{"compound": "Mg2Cd5Se7", "space_group": "R3m, No. 160", "method": "PBEsol", "unit cell volume (hexagonal axes, 42 atoms) [Å³]": 1161, "volume per atom [Å³]": 27.63}
{"compound": "Bi3SbTe2", "space_group": "P3m1, No. 156", "method": "r²SCAN+rVV10", "unit-cell volume (18 atoms) [Å³]": 615.8}
{"compound": "Ga2AlN3", "space_group": "P31m, No. 157", "method": "PBEsol", "unit-cell volume [Å³]": 132.8, "number of formula units Z": 2}
{"compound": "T-La2CuO4", "space_group": "I4/mmm", "method": "r²SCAN+rVV10", "unit cell volume [Å³]": 186.6, "number of formula units Z": 2}
{"compound": "Al3InP2AsSb", "space_group": "Pm, No. 6", "method": "r²SCAN", "volume of the conventional unit cell (8 atoms) [Å³]": 195.6}
{"compound": "antiperovskite Sc3InC", "method": "PBEsol", "cell volume V [Å³]": 91.27, "number of atoms in the cell": 5}
{"compound": "Ni6GeAs", "space_group": "P4/mmm, No. 123", "method": "PET-OMat-S (machine-learned potential)", "cell volume V (Z = 1) [Å³]": 91.40}
{"compound": "Nb4Al2BC", "space_group": "P312, No. 149", "method": "PBEsol", "volume of the unit cell (24 atoms) [Å³]": 351.8}